With r²SCAN, we obtain for tetragonal CaSc2O (No. 129) a cell volume V of 311.2 Å³, a number of formula units Z of 4 and a volume per atom of 19.45 Å³.